compound & symmetry & theory & result \\
\hline
MgHgZn2S4 & I-42m, no. 121 & DFT-r2SCAN & volume of the conventional unit cell 348.0 Å³; number of atoms in the cell 16; volume per atom 21.75 Å³ \\
AgCu2Al & F-43m, no. 216 & PET-OMat-S (machine-learned potential) & unit cell volume (Z = 4) 223.8 Å³ \\
ZnHg4S4Te & I-4, no. 82 & DFT-PBEsol & unit cell volume 509.2 Å³; number of formula units Z 2 \\
MgSiO3 & Ibam & PBE+D3(BJ) & unit cell volume (40 atoms) 564.3 Å³; volume per atom 14.11 Å³ \\
LuScO2S & P4mm, no. 99 & WC & conventional cell volume 81.36 Å³; number of atoms in the cell 5 \\
L10 NiCu & P4/mmm, no. 123 & EAM (force field) & unit cell volume (Z = 1) 22.68 Å³ \\
InGaSb2 & R3m, no. 160 & DFT-r2SCAN & conventional cell volume (hexagonal axes) 1539 Å³; number of atoms in the cell 48 \\
Sr2YCu3O7 & Pmmm & r2SCAN+rVV10 & unit-cell volume 159.6 Å³; number of formula units Z 1; volume per atom 12.28 Å³ \\
SbBP2 & P-3m1, no. 164 & PBE+D3(BJ) & cell volume (8 atoms) 135.0 Å³; volume per atom 16.87 Å³ \\
Th2SiN4 & Fddd, no. 70 & DFT-r2SCAN & unit cell volume 839.4 Å³; number of atoms in the cell 56; volume per atom 14.99 Å³ \\
MnHfF6 & R-3 & r2SCAN+U & conventional cell volume (hexagonal axes) 388.1 Å³; number of atoms in the cell 24; volume per atom 16.17 Å³ \\
CsCuZrSe3 & Cmcm & DFT-HSE06 & cell volume V 652.3 Å³; number of formula units Z 4 \\